r2SCAN meta-GGA predicts that CoPt<sub>4</sub> in R-3m has a (ρλ)_max (worst transport axis) of 19.0 ×10⁻¹⁶ Ω m².
r²SCAN shifted to the HSE06 gap predicts that Rb3HSe2O8 in C2/c has a refractive index n for 589 nm light polarised nearly normal to the b–c plane of 1.59, a refractive index at 3° from [001] at a wavelength of 589 nm of 1.63 and a refractive index n along [010] at λ = 589 nm of 1.64.
r²SCAN+rVV10 gives NOTT-400 (C<sub>16</sub>H<sub>8</sub>O<sub>10</sub>Sc<sub>2</sub>) an electron effective mass m* of 2.10 m0.
r2SCAN meta-GGA predicts that CaAu3Ge in I4mm has an E<sub>form</sub> of -0.47 eV per atom.
r2SCAN meta-GGA gives AgP2 in P21/c a stiffness matrix element C<sub>11</sub> of 116 GPa, a stiffness matrix element C<sub>12</sub> of 53.8 GPa, a stiffness matrix element C<sub>13</sub> of 60.2 GPa, a stiffness matrix element C<sub>22</sub> of 111 GPa, a stiffness matrix element C<sub>23</sub> of 48.6 GPa and a stiffness matrix element C<sub>33</sub> of 106 GPa.
HSE06 + spin-orbit coupling predicts that LaTaON<sub>2</sub> in Fmmm has a thermoelectric power of the undoped crystal at 900 K of -560 μV K⁻¹.
WC predicts that Ga<sub>3</sub>AlAs<sub>2</sub>Sb<sub>2</sub> in Cmm2 (remark: doubtful: it includes the strain energy of another functional's geometry) has an E<sub>form</sub> of -0.22 eV per atom.
DD-RSH-CAM predicts that V<sub>Se</sub> in CdZnSe<sub>2</sub> in I-42d (remark: further charges may be stable) has a (2+/0) level relative to the valence band maximum of 1.42 eV and a (2+/0) level's depth below the conduction band minimum of 1.04 eV.
r²SCAN+SOC gives the (100) surface plane of Ag<sub>5</sub>Cu<sub>3</sub> in I4mm (3.9 Å thick film) (remark: doubtful: it includes the strain energy of another functional's geometry) an E<sub>surf</sub> of 1.17 J m⁻².
r²SCAN+rVV10 predicts that amorphous In30Zn29Sn27Ge14 oxide (remark: a learned potential made the glass) has a mass density (ρ) of 6.15 g/cm³.
r²SCAN+rVV10 gives BaAsSe<sub>2</sub> in C2 (remark: has imaginary modes) a min. phonon freq. (imag. as negative) of -21 1/cm, a phonon cut-off frequency ν<sub>max</sub> of 265 1/cm and a highest LO phonon frequency at Γ of 265 1/cm.
r2SCAN meta-GGA gives Cs2Ta2TeSSe4 in P1, triclinic (same cell size and shape as Cs2V2TeSSe4) a lowest optical phonon frequency at Γ (imaginary shown as negative) of 32.12 1/cm.